compound	space group	method	entropy of lattice vibrations at 50 K [J/(mol K)]	entropy of lattice vibrations at 100 K [J/(mol K)]	entropy of lattice vibrations at 200 K [J/(mol K)]	entropy of lattice vibrations at 298 K [J/(mol K)]	entropy of lattice vibrations at 600 K [J/(mol K)]	entropy of lattice vibrations at 1000 K [J/(mol K)]
Pd(AsF6)2	P-1	r²SCAN+rVV10	42	110	236	340	566	748
CaY2Si2S8	Cc	r2SCAN	36	117	260	365	575	737
CsGdS2	No. 166	r²SCAN+rVV10	23.2	59.6	114.8	151.6	219.6	270.0
C8H18BrLiN2O4	No. 43	r²SCAN+rVV10	51	133	269	377	656	949